Calculated properties

- orthorhombic Yb$_3$O$_4$Br (Cmcm, No. 63): r2SCAN average Bader charge of Yb 2.13 e, average Bader charge of O -1.40 e, average Bader charge of Br -0.79 e
- LiMgPdSn-type MnCoNiAl: r2SCAN with spin–orbit coupling m$_{orb}$(Mn) for M ∥ a 0.009 Bohr magnetons, m$_{orb}$(Co) for M ∥ a 0.033 Bohr magnetons, m$_{orb}$(Ni) for M ∥ a 0.025 Bohr magnetons
- tetragonal Y$_2$Ir$_4$Ga$_3$Ge (P-4m2, No. 115): r2SCAN imaginary part of the dielectric constant due to interband transitions at 0.5 eV 61, imaginary part of the dielectric constant due to interband transitions at 0.75 eV 30, imaginary part of the dielectric constant due to interband transitions at 1 eV 29, imaginary part of the dielectric constant due to interband transitions at 1.25 eV 23, imaginary part of the dielectric constant due to interband transitions at 1.5 eV 24, imaginary part of the dielectric constant due to interband transitions at 2 eV 20
- tetragonal Mg$_2$Pt$_6$B (P4/mmm, No. 123): r2SCAN magnesium electric field gradient (V$_{zz}$) -0.05 ×10²¹ V/m², (V$_{xx}$ − V$_{yy}$)/V$_{zz}$ at the Mg site 0.00, Mg quadrupolar coupling constant C$_Q$ (absolute value) 0.227 MHz, highest ν$_{NQR}$(Mg) 0.068 MHz, boron electric field gradient (V$_{zz}$) -0.16 ×10²¹ V/m², (V$_{xx}$ − V$_{yy}$)/V$_{zz}$ at the B site 0.00
- hexagonal NaCaAt$_3$ (P6$_3$/mmc, No. 194): HSE06 calculated E$_{gap}$ 2.46 eV
- tetragonal SrNb$_4$O$_6$(001) on cubic Fe(100): r2SCAN+rVV10 ideal work of separation 2.46 J/m2, minimum distance across the interface d$_{min}$ 2.02 Å, contact potential difference -1.02 eV
- hexagonal NaLaGa$_4$ (P-6m2, No. 187): r2SCAN percentage of solar radiation absorbed by an opaque slab 39 %, daylight transmission at 10 nm thickness 13 %, spectral extent of optical hyperbolicity 0.00 eV, mean interband ε″ (800–2500 nm) 25
- rhombohedral K$_3$LuCl$_6$ (R-3, No. 148): r2SCAN+rVV10 conduction-band density-of-states effective mass 0.52 m0, 300 K effective density of conduction-band states N$_C$ 9.4e+18 cm^-3, E$_{CB2}$ − E$_{CB1}$ 0.41 eV, hole effective mass m$_h$* 5.1 m0, effective hole mass for density of states calculations 4.3 m0, N$_v$ at 300 K 2.2e+20 cm^-3
- GaN, F–Li complex (F$_{\mathrm{i}}$–Li$_{\mathrm{Ga}}$): r2SCAN (remark: Li_Ga–F_i can rearrange into a lower defect; F_i can rearrange into a lower defect) E$_b$ for Li$_{\mathrm{Ga}}$′ + F$_{\mathrm{i}}^{×}$ ⇌ (Li$_{\mathrm{Ga}}$-F$_{\mathrm{i}}$)′ (> 0 is attractive) 1.81 eV, E$_b$ for Li$_{\mathrm{Ga}}$′ + F$_{\mathrm{i}}$′ ⇌ (Li$_{\mathrm{Ga}}$-F$_{\mathrm{i}}$)′′ (> 0 is attractive) 0.57 eV, E$_b$ for Li$_{\mathrm{Ga}}$′′ + F$_{\mathrm{i}}$′ ⇌ (Li$_{\mathrm{Ga}}$-F$_{\mathrm{i}}$)′′′ (> 0 is attractive) -0.56 eV
- tetragonal LaAgOS (P4/nmm, No. 129): r2SCAN phonon free energy F$_{ph}$(50 K) 35 meV atom⁻¹, phonon free energy F$_{ph}$(100 K) 30 meV atom⁻¹, phonon free energy F$_{ph}$(200 K) 10 meV atom⁻¹, phonon free energy F$_{ph}$(298 K) -20 meV atom⁻¹, phonon free energy F$_{ph}$(600 K) -155 meV atom⁻¹, phonon free energy F$_{ph}$(1000 K) -393 meV atom⁻¹
- tetragonal SrGa$_4$ (I4/mmm, No. 139): r2SCAN Drude plasma frequency in the a direction 5.5 eV, plasma energy along the c axis 2.9 eV
- monoclinic LaGaSe$_2$ (P2$_1$, No. 4), +3% biaxial strain parallel to (001), zero out-of-plane strain: HSE06 min. optical phonon freq. at Γ (imag. as negative) 54.89 cm-1
- tetragonal SrAu$_2$In$_6$ (P4/mmm, No. 123): r2SCAN ε$_1$ at 633 nm -28, optical dielectric constant (imaginary part, 633 nm) 20
- triclinic AgCo$_2$F$_6$ (P-1, No. 2): r2SCAN+U shifted to the HSE06 gap n(589 nm) at 42° from c 0.76, RI at 589 nm (vibration direction 60° from b) 1.30, RI at 589 nm (vibration direction 43° from b) 2.39
- Sc4Ga2O, (100) film, about 8 Å thick (on the ordered crystal's own axes), with Lu for the outermost Sc: HISS calculated E$_{gap}$ 0.00 eV
- Ba2Mn2As2O (P63/mmc): r2SCAN+rVV10 bulk modulus K 58 GPa